First-principles data

compound, space group, method, result
Ba2MnTiS6, "R-3m, no. 166", r2SCAN, DOS-weighted average of E − E_VBM over occupied S 3p states -2.70 eV
AgUBr5, "C2/c, no. 15", r2SCAN+rVV10, DOS-weighted average of E − E_VBM over occupied Br 4p states -2.70 eV